First-principles data

Formula; Symmetry; Case; Method; Remark; Result
KIO4; I41/a; interstitial K; r²SCAN with HSE06 band edges; further charges may be stable; "number of unpaired electrons in the +1 charge state 0.00; number of unpaired electrons in the 0 charge state 1"
C12H20N10O6Zn; #2; -; HSE; -; calculated Eg 4.6 eV
YAgSe2(10-10) slab; #164; t_film = 13.9 Å; r²SCAN; -; calculated minimum direct energy gap 1.329 eV
CoRuF6; #148; Mössbauer signal from 99Ru nuclei; r²SCAN; -; "Ru Mössbauer isomer shift with respect to ruthenium metal -0.39 mm/s; ruthenium nuclear quadrupole coupling e²Qq 1.82 mm/s; principal component of the electric field gradient at the ruthenium site 23.5 ×10²¹ V/m²; η of the EFG at Ru 0.00"
Ru4Zn2SnGe; #123; -; SevenNet-l3i5 (machine-learned potential); without LO-TO splitting; highest optical phonon frequency at Γ 211 cm^-1
ZnSnSSe; #186; -0.5% biaxial strain parallel to (0001); GLLB-SC; -; calculated Eg 1.6 eV
SrNb2O6; #55; -; GGA-PBEsol; -; "G_Hill 55.60 GPa; VRH-averaged elastic modulus E 145.0 GPa; highest zone-center phonon frequency of the computed cell 851.0 cm^-1; νH 0.304; polycrystalline longitudinal sound velocity 6.190 km/s; speed of sound (shear waves, polycrystal) 3.284 km/s"
ScNiAlN; P4/nmm; -; r²SCAN; -; "average Bader volume of Sc 10.0 Å3; average Bader volume of Ni 17.9 Å3; average Bader volume of Al 7.5 Å3; average Bader volume of N 15.8 Å3"
Ta5W3; #155; -; HSE; -; calculated Eg 0.0 eV
LaCuSb; #187; -; r²SCAN; -; "principal component of the electric field gradient at the lanthanum site 2.97 ×10²¹ V/m²; η of the EFG at La 0.00; absolute value of eQV_zz/h at the lanthanum nucleus 14.8 MHz; highest zero-field quadrupole resonance frequency of the La nuclei 3.17 MHz; principal component of the electric field gradient at the copper site 1.18 ×10²¹ V/m²; η of the EFG at Cu 0.00"
Ba3As2P4O16; C2/c; O vacancy, site 8f at 0.18 0.16 0.46; r²SCAN with HSE06 band edges; further charges may be stable; "transition level ε(2+/0) measured from the VBM 2.75 eV; transition level ε(2+/0) measured down from the CBM 3.42 eV"
TiCuAl2; #123; -; r²SCAN; metallic, and in good metals electrons carry most of the heat; "carrier thermal conductivity at room temperature according to the Wiedemann–Franz law 67 W/(m·K); B/G ratio 1.53; longitudinal speed of sound 7.08 km/s; shear wave velocity 4.18 km/s; Debye sound velocity vD 4.64 km/s; Debye temp. 567 K; glass limit of κ_lat 1.4 W/(m·K)"
Ca3Ag2Ge4; #12; -; r²SCAN; -; "average Ca Bader charge 1.39 e; average Ag Bader charge -0.45 e; average Ge Bader charge -0.82 e"
Cs2ScRe(CN)6; #225; -; r²SCAN+rVV10; -; net spin moment 0.0 μB per atom
CaMg5In2; #71; -; r²SCAN; -; "calcium 3d density of states at the Fermi energy per eV per calcium atom 0.43; indium 5s density of states at the Fermi energy per eV per indium atom 0.057; indium 5p density of states at the Fermi energy per eV per indium atom 0.43"
LuNiSiN; #129; -; PBEsol+DMFT; -; "maximum dynamically screened moment of a d shell in the paramagnetic state 0.067 μ_B; max. instantaneous d moment 0.973 μ_B; m*/m_band 1.122"